DFT results

We ran DFT (r2SCAN) on HfZr2Ir (I-42m) and found that its volume of the conventional unit cell (32 atoms) is 658.9 Å³ and its volume per atom is 20.59 Å³.